DFT results

r2SCAN+rVV10 run on CaY6Se8 [Fm-3m] finished: plasma frequency = 4.36 eV, rms Fermi velocity = 8.54 ×10⁵ m/s, resistivity times mean free path = 23.0 ×10⁻¹⁶ Ω m²
r²SCAN run on Y11Rh4Zn9 [Cmmm] finished: plasma frequency = 2.71 eV, rms Fermi velocity = 3.25 ×10⁵ m/s, resistivity times mean free path = 24.0 ×10⁻¹⁶ Ω m², lowest plasma frequency = 1.78 eV, highest plasma frequency = 3.82 eV, resistivity times mean free path along best axis = 13.5 ×10⁻¹⁶ Ω m²
r²SCAN run on Sc4Co3In [P4/mmm] finished: plasma frequency = 3.63 eV, rms Fermi velocity = 5.49 ×10⁵ m/s, resistivity times mean free path = 22.3 ×10⁻¹⁶ Ω m², lowest plasma frequency = 2.86 eV, highest plasma frequency = 3.96 eV, resistivity times mean free path along best axis = 18.2 ×10⁻¹⁶ Ω m²
r2SCAN+rVV10 run on CaEu2AsCl3 [P4/mmm] finished: plasma frequency = 0.44 eV, rms Fermi velocity = 2.05 ×10⁵ m/s, resistivity times mean free path = 647 ×10⁻¹⁶ Ω m², lowest plasma frequency = 0.19 eV, highest plasma frequency = 0.52 eV, resistivity times mean free path along best axis = 485 ×10⁻¹⁶ Ω m²
r²SCAN run on TaNbMnB4 [Imm2] finished: plasma frequency = 4.15 eV, rms Fermi velocity = 5.11 ×10⁵ m/s, resistivity times mean free path = 15.4 ×10⁻¹⁶ Ω m², lowest plasma frequency = 3.57 eV, highest plasma frequency = 4.68 eV, resistivity times mean free path along best axis = 12.0 ×10⁻¹⁶ Ω m²
r²SCAN run on Ni3Pd2Pt6 [P-1] finished: plasma frequency = 4.17 eV, rms Fermi velocity = 3.33 ×10⁵ m/s, resistivity times mean free path = 11.7 ×10⁻¹⁶ Ω m², lowest plasma frequency = 3.59 eV, highest plasma frequency = 4.64 eV, resistivity times mean free path along best axis = 10.4 ×10⁻¹⁶ Ω m²
r2SCAN+rVV10 run on Sc3In2Se6 [C2/m] finished: plasma frequency = 2.20 eV, rms Fermi velocity = 3.97 ×10⁵ m/s, resistivity times mean free path = 43.0 ×10⁻¹⁶ Ω m², lowest plasma frequency = 1.70 eV, highest plasma frequency = 2.68 eV, resistivity times mean free path along best axis = 31.4 ×10⁻¹⁶ Ω m²
r²SCAN run on HfNiZn11 [C2/m] finished: plasma frequency = 4.85 eV, rms Fermi velocity = 6.94 ×10⁵ m/s, resistivity times mean free path = 15.3 ×10⁻¹⁶ Ω m², lowest plasma frequency = 4.33 eV, highest plasma frequency = 5.69 eV, resistivity times mean free path along best axis = 11.7 ×10⁻¹⁶ Ω m²